First-principles data

Formula; Functional; Remark; Result
MgRh2O4 (100) [Fd-3m]/RuAs2 (101) [Pnnm] interface; r²SCAN+rVV10; -; "work of separation per unit area 2.44 J/m2; shortest distance across the interface 1.84 Å; interfacial dipole 0.741 eV"
ZnAs2 (100) [P21/c]/BiI3 (01-12) [R-3] interface; r²SCAN+rVV10; -; "work of separation per unit area 0.55 J/m2; shortest distance across the interface 2.75 Å; interfacial dipole -0.33 eV"
CuGaSe2 (110) [I-42d]/AlP (110) [F-43m] interface; r²SCAN+rVV10; -; "work of separation per unit area 1.70 J/m2; shortest distance across the interface 2.21 Å; interfacial dipole -0.0303 eV"
MoP2 (010) [Cmc21]/Al (100) [Fm-3m] interface; r²SCAN+rVV10; -; "work of separation per unit area 1.64 J/m2; shortest distance across the interface 2.35 Å; contact potential across the interface 0.629 eV"
F-43m CdSe(100) on Pnnm OsAs2(101); r²SCAN+rVV10; -; "work of separation per unit area 1.32 J/m2; shortest distance across the interface 2.41 Å; interfacial dipole 0.957 eV"
P63mc BeO(11-20) on P42/mnm SnO2(100); r²SCAN+rVV10; -; "work of separation per unit area 0.793 J/m2; shortest distance across the interface 1.71 Å; interfacial dipole -0.401 eV"
Cu2CdGeS4 (010) [Pmn21]/CaZn2As2 (10-11) [P-3m1] interface; r²SCAN+rVV10; -; "work of separation per unit area 0.46 J/m2; shortest distance across the interface 2.52 Å; interfacial dipole 0.19 eV"
P42/mnm RuO2(100) on P63/mmc Cr2AlC(0001); r²SCAN+rVV10; -; "work of separation per unit area 4.70 J/m2; shortest distance across the interface 1.77 Å; contact potential across the interface 1.41 eV"
MgBr2 (0001) [P-3m1]/TiS2 (0001) [P-3m1] interface; r²SCAN+rVV10; -; "work of separation per unit area 0.209 J/m2; shortest distance across the interface 3.42 Å; interfacial dipole -0.143 eV"
Bi2SiO5 (100) [Cmc21]/YTaO4 (001) [P2/c] interface; r²SCAN+rVV10; -; "work of separation per unit area 2.04 J/m2; shortest distance across the interface 2.16 Å"
NiAl (110) [Pm-3m]/K3P (10-10) [P63/mmc] interface; r²SCAN+rVV10; this method failed a lab check: work of separation; work of separation per unit area 0.603 J/m2
Te (10-10) [P3121]/BaAu2P4 (011) [Fddd] interface; r²SCAN+rVV10; -; "work of separation per unit area 0.712 J/m2; shortest distance across the interface 2.45 Å; interfacial dipole -0.383 eV"
Ag2ZnSnS4 (001) [I-42m]/K2O (111) [Fm-3m] interface; r²SCAN+rVV10; -; "work of separation per unit area 0.82 J/m2; shortest distance across the interface 2.01 Å; interfacial dipole 2.24 eV"
C2/c Pd5B2(201) on Fm-3m Ir(111); r²SCAN+rVV10; -; "work of separation per unit area 3.87 J/m2; shortest distance across the interface 2.09 Å; contact potential across the interface -0.74 eV"
Pt (110) [Fm-3m]/TlCl (110) [Pm-3m] interface, coincidence cell 2; r²SCAN+rVV10; this method failed a lab check: work of separation; work of separation per unit area 1.47 J/m2
ZnSiAs2 (101) [I-42d]/InGaO3 (11-20) [P63/mmc] interface; r²SCAN+rVV10; -; "work of separation per unit area 0.90 J/m2; shortest distance across the interface 1.88 Å; interfacial dipole 0.52 eV"